Computed values

| compound | symmetry | method | electron-phonon coupling λ |
|---|---|---|---|
| YPt₂B₂C | I4/mmm | linear response in PBEsol | 1.19 |